Computed values

According to r2SCAN+rVV10 shifted to the HSE06 gap, triclinic C<sub>16</sub>H<sub>11</sub>N<sub>3</sub> (P-1, triclinic) has a refractive index at long wavelengths of 1.86, an electronic permittivity of 3.45, a refractive index at 589 nm of 1.93, a birefringence at long wavelengths of 0.419, a birefringence at 589 nm of 0.499 and a Abbe number of 15.
At the r2SCAN shifted to the HSE06 gap level, Ra3HfSn2O9 (P-3m1) shows a refractive index at long wavelengths of 2.02, an electronic permittivity of 4.09, a refractive index at 589 nm of 2.06, a birefringence at long wavelengths of 0.001, a birefringence at 589 nm of 0.002 and a Abbe number of 37.
According to r2SCAN+rVV10 shifted to the HSE06 gap, monoclinic C<sub>15</sub>H<sub>15</sub>NO (P2<sub>1</sub>, monoclinic) has a refractive index at long wavelengths of 1.74, an electronic permittivity of 3.02, a refractive index at 589 nm of 1.77, a birefringence at long wavelengths of 0.057, a birefringence at 589 nm of 0.065 and a Abbe number of 27.
At the r2SCAN+rVV10 shifted to the HSE06 gap level, hexagonal W<sub>3</sub>MoTe<sub>2</sub>Se<sub>6</sub> (P-6m2, hexagonal) shows a refractive index at long wavelengths of 3.64, an electronic permittivity of 13.2, a refractive index at 589 nm of 4.19, a birefringence at long wavelengths of 0.751, a birefringence at 589 nm of 0.988 and an onset of direct absorption at 1 per μm of 1.49 eV.
According to r2SCAN shifted to the HSE06 gap + spin-orbit coupling, monoclinic Rb<sub>2</sub>K<sub>3</sub>NpO<sub>6</sub> (C2/m, monoclinic) has a refractive index at long wavelengths of 1.78, an electronic permittivity of 3.15, a refractive index at 589 nm of 1.82, a birefringence at long wavelengths of 0.013, a birefringence at 589 nm of 0.017 and a Abbe number of 22.
According to r2SCAN shifted to the HSE06 gap, tetragonal NaLiThF<sub>6</sub> (P4<sub>2</sub>nm, tetragonal) has a refractive index at long wavelengths of 1.45, an electronic permittivity of 2.10, a refractive index at 589 nm of 1.46, a birefringence at long wavelengths of 0.024, a birefringence at 589 nm of 0.025 and a Abbe number of 88.
At the r2SCAN+rVV10 shifted to the HSE06 gap level, RbCrP2Se5S2 (C2) shows a refractive index at long wavelengths of 2.45, an electronic permittivity of 5.98, a refractive index at 589 nm of 2.66, a birefringence at long wavelengths of 0.225, a birefringence at 589 nm of 0.334 and an onset of direct absorption at 1 per μm of 2.70 eV.
At the r2SCAN+rVV10 shifted to the HSE06 gap level, Rb2LiNbS4 (Fddd) shows a refractive index at long wavelengths of 2.08, an electronic permittivity of 4.34, a refractive index at 589 nm of 2.21, a birefringence at long wavelengths of 0.087, a birefringence at 589 nm of 0.112 and a Abbe number of 11.
At the r2SCAN shifted to the HSE06 gap level, monoclinic Na<sub>5</sub>SiAs<sub>3</sub> (P2<sub>1</sub>/c, monoclinic) shows a refractive index at long wavelengths of 2.76, an electronic permittivity of 7.59, a refractive index at 589 nm of 3.40, a birefringence at long wavelengths of 0.078, a birefringence at 589 nm of 0.122 and an onset of direct absorption at 1 per μm of 1.73 eV.
According to r2SCAN shifted to the HSE06 gap, monoclinic Na<sub>2</sub>Si<sub>2</sub>O<sub>5</sub> (disodium disilicate) (P2<sub>1</sub>/c, monoclinic) has a refractive index at long wavelengths of 1.51, an electronic permittivity of 2.27, a refractive index at 589 nm of 1.52, a birefringence at long wavelengths of 0.019, a birefringence at 589 nm of 0.019 and a Abbe number of 74. Experimentally, Na2Si2O5 (P21/c) has a refractive index of 1.51 (monoclinic, at 589 nm, middle principal value).
According to r2SCAN+rVV10 shifted to the HSE06 gap, tetragonal BaSeS<sub>2</sub> (P-42<sub>1</sub>m, tetragonal) has a refractive index at long wavelengths of 2.53, an electronic permittivity of 6.40, a refractive index at 589 nm of 2.72, a birefringence at long wavelengths of 0.085, a birefringence at 589 nm of 0.117 and an onset of direct absorption at 1 per μm of 2.62 eV.
According to r2SCAN shifted to the HSE06 gap, tetragonal RaMg<sub>2</sub>RuH<sub>8</sub> (P4<sub>2</sub>/mmc, tetragonal) has a refractive index at long wavelengths of 2.02, an electronic permittivity of 4.09, a refractive index at 589 nm of 2.08, a birefringence at long wavelengths of 0.052, a birefringence at 589 nm of 0.065 and a Abbe number of 27.
According to r2SCAN+rVV10 shifted to the HSE06 gap, monoclinic C<sub>6</sub>H<sub>16</sub>Cl<sub>2</sub>N<sub>2</sub>Pd (Cc, monoclinic) has a refractive index at long wavelengths of 1.72, an electronic permittivity of 2.97, a refractive index at 589 nm of 1.75, a birefringence at long wavelengths of 0.067, a birefringence at 589 nm of 0.078 and a Abbe number of 31.
At the r2SCAN+U shifted to the HSE06 gap level, orthorhombic AuV<sub>2</sub>O<sub>6</sub> (Ibam, orthorhombic) shows a refractive index at long wavelengths of 2.42, an electronic permittivity of 5.84, a birefringence at long wavelengths of 0.372, a birefringence at 589 nm of 1.861, an onset of direct absorption at 1 per μm of 1.72 eV and a calculated onset above band gap of 0.09 eV.
At the r2SCAN+rVV10 shifted to the HSE06 gap level, Fr2RuCl6 (Fm-3m) shows a refractive index at long wavelengths of 1.98, an electronic permittivity of 3.91, a refractive index at 589 nm of 1.47, an onset of direct absorption at 1 per μm of 1.84 eV, a calculated onset above band gap of 0.02 eV and an onset of direct absorption at 10 per μm of 1.85 eV.
According to r2SCAN+rVV10 shifted to the HSE06 gap, monoclinic C<sub>15</sub>H<sub>17</sub>F<sub>2</sub>NO<sub>2</sub> (P2<sub>1</sub>, monoclinic) has a refractive index at long wavelengths of 1.70, an electronic permittivity of 2.88, a refractive index at 589 nm of 1.74, a birefringence at long wavelengths of 0.220, a birefringence at 589 nm of 0.254 and a Abbe number of 24.
At the r2SCAN+rVV10 shifted to the HSE06 gap level, monoclinic Cs<sub>2</sub>Ce<sub>2</sub>VSe<sub>6</sub> (C2/m, monoclinic) shows a refractive index at long wavelengths of 3.61, an electronic permittivity of 13.0, a refractive index at 589 nm of 2.79, a birefringence at long wavelengths of 1.620, a birefringence at 589 nm of 0.205 and an onset of direct absorption at 1 per μm of 0.20 eV.
At the r2SCAN+rVV10 shifted to the HSE06 gap level, monoclinic C<sub>16</sub>H<sub>14</sub>OS (Pc, monoclinic) shows a refractive index at long wavelengths of 1.84, an electronic permittivity of 3.39, a refractive index at 589 nm of 1.90, a birefringence at long wavelengths of 0.340, a birefringence at 589 nm of 0.391 and a Abbe number of 19.
At the r2SCAN shifted to the HSE06 gap level, Cm(HF)(BF4)2F (P21/m) shows a refractive index at long wavelengths of 1.40, an electronic permittivity of 1.97, a refractive index at 589 nm of 1.41, a birefringence at long wavelengths of 0.008, a birefringence at 589 nm of 0.008 and a Abbe number of 130.
At the r2SCAN shifted to the HSE06 gap level, Gd2(CO3)3 (I213) shows a refractive index at long wavelengths of 1.59, an electronic permittivity of 2.54, a refractive index at 589 nm of 1.61, a Abbe number of 76, an onset of direct absorption at 1 per μm of 7.66 eV and a calculated onset above band gap of 0.10 eV.
According to r2SCAN+U shifted to the HSE06 gap, Mn2O(PO4) (P-1) has a refractive index at long wavelengths of 1.99, an electronic permittivity of 3.97, a refractive index at 589 nm of 2.36, a birefringence at long wavelengths of 0.505, a birefringence at 589 nm of 1.252 and an onset of direct absorption at 1 per μm of 2.39 eV.
At the r2SCAN+rVV10 shifted to the HSE06 gap level, trigonal NaMgScCl<sub>6</sub> (P-31c, trigonal) shows a refractive index at long wavelengths of 1.73, an electronic permittivity of 3.01, a refractive index at 589 nm of 1.76, a birefringence at long wavelengths of 0.019, a birefringence at 589 nm of 0.021 and a Abbe number of 37.
At the r2SCAN shifted to the HSE06 gap level, monoclinic Na<sub>2</sub>MnSe<sub>2</sub>S (C2/m, monoclinic) shows a refractive index at long wavelengths of 3.30, an electronic permittivity of 10.9, a refractive index at 589 nm of 2.96, a birefringence at long wavelengths of 0.676, a birefringence at 589 nm of 0.591 and an onset of direct absorption at 1 per μm of 1.12 eV.
At the r2SCAN+U shifted to the HSE06 gap level, triclinic K<sub>2</sub>InVF<sub>6</sub> (P-1, triclinic) shows a refractive index at long wavelengths of 1.59, an electronic permittivity of 2.54, a refractive index at 589 nm of 1.62, a birefringence at long wavelengths of 0.024, a birefringence at 589 nm of 0.030 and a Abbe number of 30.
According to r2SCAN+rVV10 shifted to the HSE06 gap, triclinic CoAu<sub>2</sub>(CN)<sub>8</sub>·8H<sub>2</sub>O (P-1, triclinic) has a refractive index at long wavelengths of 1.61, an electronic permittivity of 2.59, a refractive index at 589 nm of 1.63, a birefringence at long wavelengths of 0.206, a birefringence at 589 nm of 0.219 and a Abbe number of 45.
At the r2SCAN shifted to the HSE06 gap level, tetragonal PrNdZn<sub>2</sub>Sb<sub>2</sub>O<sub>2</sub> (P4mm, tetragonal) shows a refractive index at long wavelengths of 3.20, an electronic permittivity of 10.3, a refractive index at 589 nm of 3.73, a birefringence at long wavelengths of 0.168, a birefringence at 589 nm of 0.347 and an onset of direct absorption at 1 per μm of 2.62 eV.
At the r2SCAN+rVV10 shifted to the HSE06 gap level, orthorhombic HgS (mercury(II) sulfide) (Fddd, orthorhombic) shows a refractive index at long wavelengths of 2.35, an electronic permittivity of 5.51, a refractive index at 589 nm of 2.49, a birefringence at long wavelengths of 0.275, a birefringence at 589 nm of 0.538 and an onset of direct absorption at 1 per μm of 1.28 eV. Measurements on HgS (cinnabar, P3121) find a size of the birefringence of 0.359 (at 589 nm). Measurements on HgS (vermilion, P3121) find a refractive index of 2.9 (pigment, visible light). Measurements on HgS (β, cubic, F-43m) find an electronic permittivity of 11.3.
According to r2SCAN+rVV10 shifted to the HSE06 gap, rhombohedral K<sub>3</sub>NpPu<sub>3</sub>Te<sub>8</sub> (R-3m, rhombohedral) has a refractive index at long wavelengths of 2.53, an electronic permittivity of 6.38, a refractive index at 589 nm of 3.06, a birefringence at long wavelengths of 0.346, a birefringence at 589 nm of 0.821 and an onset of direct absorption at 1 per μm of 1.74 eV.
According to r2SCAN shifted to the HSE06 gap, monoclinic Ra<sub>5</sub>SrO<sub>6</sub> (C2/m, monoclinic) has a refractive index at long wavelengths of 1.94, an electronic permittivity of 3.76, a refractive index at 589 nm of 1.99, a birefringence at long wavelengths of 0.001, a birefringence at 589 nm of 0.001 and a Abbe number of 28.
According to r2SCAN+U+rVV10 shifted to the HSE06 gap, triclinic CsRbFe<sub>2</sub>Br<sub>8</sub> (P-1, triclinic) has a refractive index at long wavelengths of 1.80, an electronic permittivity of 3.25, a refractive index at 589 nm of 1.90, a birefringence at long wavelengths of 0.026, a birefringence at 589 nm of 0.035 and a Abbe number of 8.6.
According to r2SCAN shifted to the HSE06 gap, tetragonal K<sub>2</sub>UO<sub>4</sub> (potassium monouranate) (I4/mmm, tetragonal) has a refractive index at long wavelengths of 1.83, an electronic permittivity of 3.36, a refractive index at 589 nm of 1.87, a birefringence at long wavelengths of 0.020, a birefringence at 589 nm of 0.004 and a Abbe number of 28.
According to r2SCAN+rVV10 shifted to the HSE06 gap, Li2Y2USe6 (C2/m) has a refractive index at long wavelengths of 2.36, an electronic permittivity of 5.58, a refractive index at 589 nm of 2.48, a birefringence at long wavelengths of 0.135, a birefringence at 589 nm of 0.165 and an onset of direct absorption at 1 per μm of 2.86 eV.